trigonal KMgBiBr₆ (space group P312, #149) was studied in HSE06, where its density equals 3.813 g/cm³, its average nearest-neighbor distance ⟨dNN⟩ equals 2.786 Å, its lattice parameter along the a axis equals 7.195 Å, its length of lattice vector c equals 7.302 Å and its average distance from the K site to its 6 nearest neighbors equals 3.361 Å.

tetragonal ordered CaPt₂Sn₀.₅Si₁.₅ (space group P4̄m2, #115) was studied in r2SCAN, where its per-atom electron population of the occupied Pt(5d) states equals 9.1, its EF-referenced center of mass of the occupied Pt 5d partial DOS equals -4.17 eV, its per-atom electron population of the occupied Sn(5s) states equals 1.4, its EF-referenced center of mass of the occupied Sn 5s partial DOS equals -8.34 eV, its per-atom electron population of the occupied Sn(5p) states equals 2.9 and its EF-referenced center of mass of the occupied Sn 5p partial DOS equals -4.11 eV.

BeGeAs2 (space group I-42d) was studied in r2SCAN, where its bulk modulus divided by modulus of rigidity equals 1.32, its longitudinal sound velocity vL equals 5.64 km/s, its shear sound velocity equals 3.47 km/s, its average sound speed v_avg equals 3.82 km/s, its TD equals 421 K and its κ_min equals 0.96 W m⁻¹ K⁻¹.

Within r2SCAN, tetragonal FeBi₂ (space group I4/mcm, #140) is found to have a formation enthalpy of 0.4 eV/atom.